First-principles data

[HSE] cubic Cs2AgInCl6: conventional cell volume = 1193 Å³, number of formula units Z = 4
[r²SCAN+rVV10] CsCl-type CoTi: conventional cell volume = 26.45 Å³, number of atoms in the cell = 2
[PET-MAD-S 1.6+D3(BJ) (machine-learned potential)] SrCa2NSb (P4/mmm, no. 123): cell volume V = 120.5 Å³, number of atoms in the cell = 5
[GGA-PBE] Cu2FI (Pmc2_1, no. 26): unit cell volume = 179.7 Å³, number of atoms in the cell = 8
[r²SCAN+rVV10] FrBiS2 (francium bismuth sulfide) (R-3m, no. 166): volume of the conventional unit cell (hexagonal axes) = 370.6 Å³, number of formula units Z = 3, volume per atom = 30.88 Å³
[r²SCAN+D3(BJ)] Mg2SiO4 (P-3m1, no. 164): cell volume V = 143.2 Å³, number of atoms in the cell = 14
[r²SCAN+rVV10] Sn2SeBr2 (P2_1/m, no. 11): unit cell volume = 309.4 Å³, number of formula units Z = 2
[PET-OMat-S (machine-learned potential)] TaW3Mo4 (Immm): conventional cell volume (16 atoms) = 259.3 Å³, volume per atom = 16.21 Å³